Computed values

Sc2Mn3Co in P63/mmc (double counting: fixed, bands: pbesol, kelvin: 600) was studied in PBEsol+DMFT at 600 K with a fixed double counting, where its magnetic-ion character at the poorer band edge in DMFT, set to 0 if gapless or if a wide band determines the gap equals 0.00 %.

Within GGA-PBEsol, the (010) surface of La2WN4 in Fddd (5.3 Å film) is found to have a surface electron affinity of 3.24 eV.